Calculated properties

PBEsol run on Ba2LaHfO6 in C2/m finished: unit cell volume = 325.8 Å³, number of atoms in the cell = 20, volume per atom = 16.29 Å³
revPBE+D3 run on SrIn2As2 in P63/mmc, hexagonal finished: unit cell volume = 278.8 Å³, number of atoms in the cell = 10, volume per atom = 27.88 Å³